Calculated properties

- Al2BCCo6 (space group No. 166): PET-OMat-S (machine-learned potential) K0 212 GPa
- Ni2Pd3 (space group No. 139): DFT (r2SCAN) K0 192 GPa
- Ga3InN4 (space group No. 160), on the lattice of InAl3N4: DFT-PBEsol K0 217 GPa
- Co4Si4Sr3 (space group No. 217): DFT (r2SCAN) K0 72 GPa
- CuK3O2 (space group No. 92): DFT (r2SCAN) K0 33 GPa
- Mo5Ta2Ti (space group No. 139): PET-MAD-S 1.6 (machine-learned potential) K0 177 GPa
- Ca2Zn3GaAl4 (space group P-4m2): DFT (r2SCAN) K0 66 GPa
- IrSn (space group No. 189): DFT (r2SCAN) K0 173 GPa
- IrNbNiRh (space group No. 47): DFT (r2SCAN) K0 272 GPa
- cubic InN: PET-OMAD-S (machine-learned potential) K0 131 GPa; vs lab value: InN (wurtzite, P63mc): bulk modulus 144 GPa (X-ray diffraction)
- Cu2Mn3S8Ti (space group No. 166): DFT (r2SCAN) K0 88 GPa
- B4Bi2Cu5O14 (space group No. 2): DFT (r2SCAN) K0 65 GPa
- CuMg3Pd (space group No. 63): DFT (r2SCAN) K0 68 GPa
- La2AgMg (space group Amm2): hybrid DFT (HSE06) K0 34 GPa
- GePb4Se3Te2 (space group No. 166): PET-OMat-S (machine-learned potential) K0 43 GPa
- MgPtTeO6 (space group P-31c): DFT (r2SCAN) K0 134 GPa